At the r2SCAN+rVV10 level, HgIBr3 in C2/m shows a calculated band gap with spin-orbit coupling of 0.10 eV.
At the HSE06 level, AuHfN in Pmmn shows a calculated band gap with spin-orbit coupling of 0.00 eV.
According to r2SCAN, Hf2Cr4Ge5 in Ibam has a calculated band gap with spin-orbit coupling of 0.00 eV.
According to r2SCAN, NiPt6Zn5 in Immm has a calculated band gap with spin-orbit coupling of 0.00 eV.
At the r2SCAN+rVV10 level, Sb3Te2S8 in C2/m shows a calculated band gap with spin-orbit coupling of 0.00 eV.
According to HSE06, Ge3AsTe6 in P21/m has a calculated band gap with spin-orbit coupling of 0.00 eV.
According to HSE06, Rb4CaCd3F12 in Im-3m has a calculated band gap with spin-orbit coupling of 5.75 eV.
At the r2SCAN level, Tl3Cu2F7 in I4/mmm shows a calculated band gap with spin-orbit coupling of 0.00 eV.
According to HSE06, Sc6As2TeS3 in C2/m has a calculated band gap with spin-orbit coupling of 0.00 eV.
At the HSE06 level, ScPTe in Pmm2 shows a calculated band gap with spin-orbit coupling of 0.00 eV.
At the HSE06 level, SrZrSb2 in R-3m shows a calculated band gap with spin-orbit coupling of 0.00 eV.
At the HSE06 level, Hf7Pt8Sn4Sb4 in I-4m2 shows a calculated band gap with spin-orbit coupling of 1.19 eV.
According to r2SCAN, Nb4SnSiC2 in P-6m2 has a calculated band gap with spin-orbit coupling of 0.00 eV.
At the r2SCAN level, K4La3BiO8 in R-3m shows a calculated band gap with spin-orbit coupling of 3.18 eV.
At the r2SCAN+rVV10 level, Y8Ge3Te5 in R-3m shows a calculated band gap with spin-orbit coupling of 0.00 eV.
According to r2SCAN, Rb5AuO in C2/c has a calculated band gap with spin-orbit coupling of 0.00 eV.
At the r2SCAN level, Hf2TiNi4Ge4 in Immm shows a calculated band gap with spin-orbit coupling of 0.00 eV.
At the HSE06 level, K4YAc3O8 in R-3m shows a calculated band gap with spin-orbit coupling of 4.14 eV.
At the HSE06 level, CaCdHf2O6 in R-3 shows a calculated band gap with spin-orbit coupling of 5.25 eV.
At the r2SCAN+rVV10 level, La7SbP5 in Cmcm shows a calculated band gap with spin-orbit coupling of 0.00 eV.
At the r2SCAN level, MgIr2Ga3 in Cmmm shows a calculated band gap with spin-orbit coupling of 0.00 eV.
According to r2SCAN+U+rVV10, Mn3ICl7 in Cm has a calculated band gap with spin-orbit coupling of 0.00 eV.
According to r2SCAN, Sr2PtIn2 in C2/m has a calculated band gap with spin-orbit coupling of 0.00 eV.
According to r2SCAN, Cu6Au2Zn3 in P-1 has a calculated band gap with spin-orbit coupling of 0.00 eV.
At the r2SCAN level, Ca3Au3Al in C2/m shows a calculated band gap with spin-orbit coupling of 0.00 eV.